Simulation summary

| Crystal | Space group | System | Functional | Remark | Result | measured |
|---|---|---|---|---|---|---|
| NpPaCs2S4 | P2/m, no. 10 | - | r2SCAN+rVV10 | - | maximum integrated spin magnetization within an atomic sphere 3.72 Bohr magnetons | - |
| tenorite (CuO) | - | - | BEEF-vdW | - | spin magnetic moment of Cu 0.00 Bohr magnetons | ordered moment = 0.65 μB (for Cu) |
| P2Te2O9 | Cc, no. 9 | - | r²SCAN | - | lattice vibrational free energy at 50 K 85 meV atom⁻¹; lattice vibrational free energy at 100 K 83 meV atom⁻¹; lattice vibrational free energy at 200 K 74 meV atom⁻¹; lattice vibrational free energy at 298 K 59 meV atom⁻¹; lattice vibrational free energy at 600 K -21 meV atom⁻¹; lattice vibrational free energy at 1000 K -179 meV atom⁻¹ | - |
| Ga4Cu5Ba2 | Fmmm, no. 69 | - | r²SCAN | - | real part of the dielectric constant at a wavelength of 633 nm -4.4; imaginary part of the dielectric constant at a wavelength of 633 nm 18 | - |
| Pd3TaSi5 | Imm2, no. 44 | - | GGA-PBEsol | - | average volume per atom 16.4 Å³ per atom | - |
| HfRh3/GaAs(100) stack | - | - | r2SCAN with HSE06 band edges | this method failed its lab check | electron Schottky barrier 0.55 eV; hole Schottky barrier 0.68 eV | - |
| Rb2NbO3F | I4mm | - | r²SCAN | - | conduction-band density-of-states effective mass 1.5 m_0; conduction-band effective DOS at 300 K 4.6e+19 cm⁻³; energy of the next conduction band above the lowest one 1.63 eV; hole effective mass 1.7 m_0; hole DOS effective mass 3.5 m_0; effective density of states in the valence band at 300 K 1.7e+20 cm⁻³ | - |
| GaZr4N3 | P63/mmc | - | r²SCAN | - | lattice vibrational free energy at 50 K 55 meV atom⁻¹; lattice vibrational free energy at 100 K 53 meV atom⁻¹; lattice vibrational free energy at 200 K 43 meV atom⁻¹; lattice vibrational free energy at 298 K 23 meV atom⁻¹; lattice vibrational free energy at 600 K -74 meV atom⁻¹; lattice vibrational free energy at 1000 K -259 meV atom⁻¹ | - |
| Ba2RhZnN | P21/m | - | r2SCAN+rVV10 | - | perceptual lightness L* 69; color coordinate a* 1; CIE b* -1; chroma C* 1 | - |
| Sc2Ba3O7 | I4/mmm, no. 139 | - | LAK | - | E_form -3.07 eV atom⁻¹ | - |
| MoCaSr2O6 | C2/m, no. 12 | - | r²SCAN | - | average Bader volume of Sr 16.9 Å3; average Bader volume of Ca 10.9 Å3; average Bader volume of Mo 8.3 Å3; average Bader volume of O 14.2 Å3 | - |
| RuRhCo | I4mm | (100) surface, 9.2 Å film | BEEF-vdW | doubtful: it includes the strain energy of another functional's geometry | specific surface energy 2.49 J/m^2 | - |
| AgNb3O8 | Ibam | C on O's site, site 8j at 0.01 0.17 0 | r2SCAN with HSE06 band edges | further charges may be stable | ZPL for capture of a valence-band hole (initial charge state -2) 1.82 eV; reorganisation energy λ for hole capture by a centre of charge -2 0.51 eV; mean phonon energy ħω for hole capture at q = -2 60 meV; Huang–Rhys factor (lower bound) for hole capture in the -2 charge state 8.4; classical nonradiative hole-trapping barrier (defect charge -2 before capture) 0.84 eV; PL band maximum ħω_max for radiative capture of a VBM hole in charge state -2 1.31 eV | - |
| RbFrAt2 | R-3m, no. 166 | - | r2SCAN shifted to the HSE06 gap with spin–orbit coupling | - | threshold energy for direct absorption of 1 per micrometer 3.02 eV; computed offset of the absorption onset above the band gap 0.02 eV; threshold energy for direct absorption of 10 per micrometer 4.13 eV; absorption coefficient at 589 nm from direct transitions 0.00 per μm; ideal solar conversion efficiency of a 0.5 micron thick PV cell without phonon-assisted absorption 4.2 % | - |
| α-W(100)/SrSe(100) stack | - | - | r2SCAN+rVV10 | - | shortest film–substrate distance 2.81 Å; dipole-induced potential shift at the interface 2.34 eV | - |
| CaMg6Y | P-6m2 | neutral Y-on-Mg antisite (site 1 of 2), 48-atom cell, from the pure elements | HSE | doubtful: it includes the strain energy of another functional's geometry | formation energy 0.37 eV | - |
| RbK2ZnCl5 | I4/mcm | - | r2SCAN+rVV10 | - | average Bader volume of Rb 27.7 Å3; average Bader volume of K 20.3 Å3; average Bader volume of Zn 12.2 Å3; average Bader volume of Cl 32.9 Å3 | - |
| VCr | Pm-3m | - | HSE | doubtful: it includes the strain energy of another functional's geometry | E_form 0.43 eV atom⁻¹ | - |
| FeInF6 | P-31c | - | r2SCAN with spin–orbit coupling | - | MCA constant -0.15 MJ/m³; magnetic anisotropy energy (MAE) -0.10 meV per magnetic atom | - |
| Ir2FeTi | P4/mmm, no. 123 | - | r²SCAN | - | theoretical density 14.5 g/cm^3 | - |
| Rh6FeCr | P4/mmm, no. 123 | - | r²SCAN | - | D(EF) 0.81 per eV per atom | - |
| C4H6CuN6Na2O4 | P2/c, no. 13 | - | r2SCAN+rVV10 | - | conduction-band density-of-states effective mass 23 m_0; conduction-band effective DOS at 300 K 2.8e+21 cm⁻³; energy distance to the next-lowest conduction band with the same spin orientation 2.93 eV; hole DOS effective mass 22 m_0; effective density of states in the valence band at 300 K 2.6e+21 cm⁻³; spacing between the uppermost valence band and the next one of like spin 0.28 eV | - |
| CuAg2SbO4 | P1, no. 1 | - | r²SCAN | - | average volume per atom 14.5 Å³ per atom | - |
| MoFeNaO5 | P3m1, no. 156 | - | r2SCAN+U | - | shear modulus G 29 GPa; tensile modulus 76 GPa | - |